Simulation summary

At the r²SCAN with HSE06 band edges level, H at an interstitial site (H_{i}) in Mg8B5N10I (Imma, No. 74) shows a transition level (+/−) above Ev of 2.83 eV and a transition level (+/−) below Ec of 1.10 eV.
According to DFT-HSE06, N vacancy in Ca3VN3 (Cmcm) (site 8g at 0.19 0.62 0.25) has a double donor level (2+/+) above Ev of 0.17 eV, a double donor level (2+/+) below Ec of 1.71 eV, a donor level (+/0) above Ev of 1.33 eV and a donor ionization energy (+/0) of 0.56 eV.
According to r²SCAN with HSE06 band edges, Al on Mg's site in LiMg2RuH7 (P63/mmc) has a donor level (+/0) above Ev of 4.46 eV and a donor ionization energy (+/0) of 0.08 eV.
At the DFT-HSE06 level, a Ge-on-S antisite defect (Ge_{S}) in Mg2GeS4 (Pnma, No. 62) (site 8d at 0.17 0.52 0.25) shows an acceptor ionization energy (0/−) of 2.50 eV, an acceptor level (0/−) below Ec of 1.00 eV, a double acceptor level (−/2−) above Ev of 3.31 eV and a double acceptor level (−/2−) below Ec of 0.18 eV.
According to r²SCAN with HSE06 band edges, an As dopant on a Sn site (As_{Sn}) in Ba3Sn2 (P43212, No. 96) (remark: further charges may be stable) has a transition level (+/−) above Ev of 0.71 eV and a transition level (+/−) below Ec of 0.04 eV.
According to DFT-HSE06, a complex of F at an interstitial site and a vanadium dopant on a Si site in 4H-carborundum has a double acceptor level (−/2−) above Ev of 2.36 eV and a double acceptor level (−/2−) below Ec of 0.78 eV.
According to DFT-HSE06, H at an interstitial site (H_{i}) in majindeite (Mg2Mo3O8) has a donor level (+/0) above Ev of 1.68 eV, a donor ionization energy (+/0) of 1.30 eV, an acceptor ionization energy (0/−) of 2.83 eV and an acceptor level (0/−) below Ec of 0.15 eV.
According to DD-RSH-CAM, H at an interstitial site (H_{i}) in SrCa2Te3 (Immm, No. 71) has a transition level (+/−) above Ev of 1.34 eV and a transition level (+/−) below Ec of 1.43 eV.
At the DFT-HSE06 level, C on Hf's site in HfO2 (Pca21) (remark: further charges may be stable) shows a transition level (2+/0) above Ev of 0.90 eV, a transition level (2+/0) below Ec of 5.18 eV, a transition level (0/2−) above Ev of 4.24 eV and a transition level (0/2−) below Ec of 1.84 eV.
According to DFT-HSE06, Hf on Ba's site in Ba2HfSe2S2 (I4/mmm) (remark: further charges may be stable) has a double donor level (2+/+) above Ev of 1.38 eV, a double donor level (2+/+) below Ec of 0.03 eV, a donor level (+/0) above Ev of 1.41 eV and a donor ionization energy (+/0) of 0.00 eV.
According to DFT-HSE06, a Te-on-Zn antisite defect (Te_{Zn}) in Hg2ZnTe3 (Cc, No. 9) has a double donor level (2+/+) above Ev of 0.16 eV, a double donor level (2+/+) below Ec of 0.50 eV, a donor level (+/0) above Ev of 0.35 eV and a donor ionization energy (+/0) of 0.31 eV.
At the PBE0 level, a complex of H at an interstitial site and an O vacancy (H_{i}–V_{O}) in monoclinic zirconium oxide (P21/c, No. 14) shows a double acceptor level (−/2−) above Ev of 5.47 eV.
At the DFT-r2SCAN level, P on O's site in amorphous Ga2O3 (mean over sites) (remark: the same calculation in HSE06 failed its lab check; a learned potential made the glass) shows a donor level (+/0) above Ev of 2.35 eV, an acceptor ionization energy (0/−) of 1.59 eV and a transition level (+/−) above Ev of 1.97 eV.
At the DFT-HSE06 level, the La self-interstitial (La_{i}) in monazite-type lanthanum orthovanadate shows a transition level (3+/0) above Ev of 3.25 eV and a transition level (3+/0) below Ec of 1.90 eV.
According to DFT-HSE06, a N dopant on a Se site (N_{Se}) in Mg4SnSe6 (Cc, No. 9) (site 4a at 0.34 0.22 0.54) has a transition level (+/−) above Ev of 0.80 eV and a transition level (+/−) below Ec of 1.88 eV.
According to r²SCAN with HSE06 band edges, a Cl dopant on a S site (Cl_{S}) in KHfS2F (P21/m, No. 11) (site 2e at 0.66 0.25 0.37) has a donor level (+/0) above Ev of 2.67 eV and a donor ionization energy (+/0) of 0.08 eV.
At the DD-RSH-CAM level, a W dopant on a Ta site (W_{Ta}) in Ag3TaS4 (P-43m, No. 215) shows a donor level (+/0) above Ev of 1.46 eV, a donor ionization energy (+/0) of 2.27 eV, an acceptor ionization energy (0/−) of 2.80 eV and an acceptor level (0/−) below Ec of 0.93 eV.
At the DFT-HSE06 level, a H vacancy (V_{H}) in β-sodium tetrahydroborate (P42/nmc, No. 137) shows a donor level (+/0) above Ev of 4.21 eV, a donor ionization energy (+/0) of 3.41 eV and an acceptor ionization energy (0/−) of 5.34 eV.
At the DD-RSH-CAM level, an O vacancy (V_{O}) in HfNb3O6 (R-3, No. 148) (site 18f at 0.02 0.2 0.67) shows a donor level (+/0) above Ev of 0.72 eV, a donor ionization energy (+/0) of 1.68 eV, an acceptor ionization energy (0/−) of 1.88 eV, an acceptor level (0/−) below Ec of 0.53 eV, a double acceptor level (−/2−) above Ev of 2.25 eV and a double acceptor level (−/2−) below Ec of 0.16 eV.
At the r²SCAN with HSE06 band edges level, a Li dopant on a Mg site (Li_{Mg}) in ordered Mg0.75Hg0.25O (Cmmm, No. 65) (site 4f at 0.25 0.25 0.5) (remark: further charges may be stable) shows an acceptor ionization energy (0/−) of 0.53 eV and an acceptor level (0/−) below Ec of 1.61 eV.
At the DFT-HSE06 level, an In-on-Ag antisite defect (In_{Ag}) in AgIn5Se8 (P-42m, No. 111) (remark: further charges may be stable) shows a double donor level (2+/+) above Ev of 1.12 eV, a double donor level (2+/+) below Ec of 0.06 eV, a donor level (+/0) above Ev of 1.17 eV and a donor ionization energy (+/0) of 0.02 eV.
At the r²SCAN with HSE06 band edges level, an In-on-Cu antisite defect (In_{Cu}) in ordered CuInSe1.5S0.5 (C2, No. 5) (remark: further charges may be stable) shows a double donor level (2+/+) above Ev of 0.85 eV, a double donor level (2+/+) below Ec of 0.03 eV, a donor level (+/0) above Ev of 0.87 eV and a donor ionization energy (+/0) of 0.01 eV.
According to r²SCAN with HSE06 band edges, an Al dopant on a Zn site (Al_{Zn}) in LiNbO3-type zinc metatitanate (R3c, No. 161) (remark: further charges may be stable) has a donor level (+/0) above Ev of 3.81 eV and a donor ionization energy (+/0) of 0.76 eV.
At the DFT-HSE06 level, an O vacancy (V_{O}) in α-zinc metaphosphate (C2/c, No. 15) (site 8f at 0.15 0.49 0.46) (remark: further charges may be stable) shows a transition level (2+/0) above Ev of 3.19 eV, a transition level (2+/0) below Ec of 3.89 eV, an acceptor ionization energy (0/−) of 5.61 eV, an acceptor level (0/−) below Ec of 1.47 eV, a double acceptor level (−/2−) above Ev of 5.70 eV and a double acceptor level (−/2−) below Ec of 1.38 eV.